First-principles data

## BaSr2MgSi2O8 in P-3m1, Al-on-Si substitution
r2SCAN with HSE06 band edges results
(+1/0) CTL above the VBM: 0.08 eV
(+1/0) CTL below the CBM: 6.58 eV
(0/-1) CTL above the VBM: 1.17 eV
(0/-1) CTL below the CBM: 5.49 eV